Calculated properties

Ni2PdZn8 in Cmmm / r²SCAN / ρλ product along the least favorable axis: 10.5 ×10⁻¹⁶ Ω m²
1T-HfSe2 in P-3m1 / r2SCAN and r2SCAN+rVV10 / low-frequency dielectric constant: 31.2 [lab value: static permittivity = 38.2 (in the basal plane, infrared reflectivity)]